Formula	Space group	System	Functional	Theoretical lowest direct band-gap energy E_dir [eV]
As3 P1 Se2 Te4	Cm, monoclinic	in the Te4As3PS2 lattice	HSE06+D3(BJ)	0.594